When SrCdSn2O6 (space group R3, #146) is calculated with DFT (r2SCAN), the net magnetic moment μ is 0.00 μB/atom.
When Ti6PdSb (space group Pm-3, #200) is calculated with DFT (r2SCAN), the net magnetic moment μ is 0.00 μB/atom.
We ran hybrid DFT (HSE06) on AgAuO2 (space group C2/m, #12) and found that its net magnetic moment μ is 0.00 μB/atom.
We ran DFT (r2SCAN) on Eu2BS3Br (space group Ama2, #40) and found that its net magnetic moment μ is 2.00 μB/atom.
When MnCrVO4 (space group Imma) is calculated with r2SCAN+U (remark: the magnetic order is undecided), the net magnetic moment μ is 0.14 μB/atom.
When ThCo4B (space group P6/mmm, #191) is calculated with DFT (r2SCAN) (remark: the magnetic order is undecided), the net magnetic moment μ is 0.57 μB/atom.
We ran DFT (r2SCAN) on Mg3Hg2Cd (space group Pmma) and found that its net magnetic moment μ is 0.00 μB/atom.
When HgAs2 (space group P-3m1, #164) is calculated with r2SCAN+D4, the net magnetic moment μ is 0.00 μB/atom.
We ran r2SCAN+rVV10 on Ba3La8CdSe16 (space group P-4, #81) and found that its net magnetic moment μ is 0.00 μB/atom.
When KCdAs (space group P4/nmm, #129) is calculated with DFT-PBE, the net magnetic moment μ is 0.00 μB/atom.
When AgTaS2 (space group P6_3/mmc, #194) is calculated with DFT (r2SCAN), the net magnetic moment μ is 0.00 μB/atom.
We ran r2SCAN+rVV10 on InSn2IBr4 (space group I4/mcm, #140) and found that its net magnetic moment μ is 0.00 μB/atom.
When Mn4F11 (space group P1) is calculated with r2SCAN+U, the net magnetic moment μ is 1.13 μB/atom.
We ran DFT (r2SCAN) on U2BC2 (space group Cmcm, #63) and found that its net magnetic moment μ is 0.00 μB/atom.
When Cu4UO5 (space group I4/m, #87) is calculated with r2SCAN+U (remark: the magnetic order is undecided), the net magnetic moment μ is 0.00 μB/atom.
When TiNiBe4 (space group F-43m, #216) is calculated with DFT (r2SCAN), the net magnetic moment μ is 0.33 μB/atom.